SnF2·H2O in Cm by r²SCAN+rVV10 => unit-cell volume 155.4 Å³, number of formula units Z 2, volume per atom 12.95 Å³
SrIr3In2 in P6/mmm by DFT (r2SCAN) => unit-cell volume (6 atoms) 121.5 Å³